Calculated properties

| crystal | symmetry | measured | functional | result |
|---|---|---|---|---|
| Al$_9$Ca$_2$Sr$_3$ | R$\bar{3}$m | - | DFT (r2SCAN) | ΔE$_{hull}$ 15 meV/atom; cohesive energy (E$_{coh}$) 3.30 eV/atom; density of states at the Fermi level 0.38 per eV per atom; γ$_{band}$ 12.5 mJ/(mol K²); density ρ 2.89 g/cm3 |
| AgTi | R$\bar{3}$m | - | PBEsol+DMFT | coefficient of the T-linear term in the electronic heat capacity 8.672 mJ/(mol K²) |
| NiTa$_4$Si | I422 | - | a learned potential, harmonic, at constant volume, without any electrons' part, on a structure that the potential relaxed and DFT didn't | constant-volume heat capacity C$_V$ at 298 K (MLIP, harmonic approximation) 138.0 J/(mol K) |
| Sc2Fe3Si5 | P4/mnc | density 4.82 g/cm³ | DFT (r2SCAN) | ΔE$_{hull}$ 0.0 meV/atom; cohesive energy (E$_{coh}$) 5.09 eV/atom; density of states at the Fermi level 0.36 per eV per atom; γ$_{band}$ 8.4 mJ/(mol K²); density ρ 4.95 g/cm3 |
| BaAg10Zn2 | Fmmm | - | DFT (r2SCAN) | ΔE$_{hull}$ 18 meV/atom; cohesive energy (E$_{coh}$) 2.68 eV/atom; density of states at the Fermi level 0.31 per eV per atom; γ$_{band}$ 9.5 mJ/(mol K²); density ρ 8.98 g/cm3 |
| RuMo$_4$Zr$_9$ | P6$_3$/mmc | - | DFT (r2SCAN) | ΔE$_{hull}$ 33 meV/atom; cohesive energy (E$_{coh}$) 5.84 eV/atom; density of states at the Fermi level 0.78 per eV per atom; γ$_{band}$ 25.6 mJ/(mol K²); density ρ 7.58 g/cm3 |
| Mg$_5$CaSr$_6$ | Cmmm | - | DFT (r2SCAN) | ΔE$_{hull}$ 57 meV/atom; cohesive energy (E$_{coh}$) 1.80 eV/atom; density of states at the Fermi level 1.03 per eV per atom; γ$_{band}$ 29.0 mJ/(mol K²); density ρ 2.45 g/cm3 |
| CoErSi$_2$ | Cmcm | - | DFT (r2SCAN) | ΔE$_{hull}$ 2 meV/atom; density of states at the Fermi level 0.43 per eV per atom; γ$_{band}$ 4.08 mJ/(mol K²); density ρ 7.45 g/cm3 |